At the SevenNet-0 (machine-learned potential) level, RbS4Sc2Tl (space group P-6m2) shows a GH of 22.06 GPa, a modulus of elasticity (Hill average) of 57.13 GPa, an elastic tensor component C11 of 77.00 GPa, an elastic tensor component C12 of 28.71 GPa, an elastic tensor component C13 of 29.67 GPa and an elastic tensor component C33 of 88.78 GPa.
According to SevenNet-l3i5 (machine-learned potential), Sc2O2S (space group C2/c) has a GH of 43.84 GPa, a modulus of elasticity (Hill average) of 117.2 GPa, a ν (Hill average) of 0.337, a polycrystalline longitudinal sound velocity of 7.028 km s⁻¹, an aggregate shear-wave velocity VS of 3.485 km s⁻¹ and a Debye temperature from elastic wave velocities of 481.3 K.